Computed values

Task: estimate the r2SCAN result for NdPdSb [P63/mmc].
Answer: elastic constant C$_{11}$ 167 GPa, elastic constant C$_{12}$ 101 GPa, elastic constant C$_{13}$ 54.8 GPa, elastic constant C$_{33}$ 103 GPa and elastic constant C$_{44}$ 35.8 GPa